Calculated properties

- monoclinic Co$_2$AgCu$_3$ [Pm, no. 6]: MACE-MPA-0 (machine-learned potential) unit cell volume (6 atoms) 76.13 Å³, volume per atom 12.69 Å³
- orthorhombic In$_4$Se$_3$ [Pnnm, no. 58]: BLYP (remark: it relaxed far from the starting structure) cell volume (Z = 4) 948.9 Å³